First-principles data

When orthorhombic CsNdZnTe$_3$ in No. 63 is calculated with r2SCAN+rVV10, the rms displacement at 298 K (Zn, a) is 0.138 Å, the rms displacement at 298 K (Zn, b) is 0.152 Å, the rms displacement at 298 K (Zn, c) is 0.124 Å, the rms displacement at 298 K (Te, a) is 0.114 Å, the rms displacement at 298 K (Te, b) is 0.128 Å and the rms displacement at 298 K (Te, c) is 0.121 Å.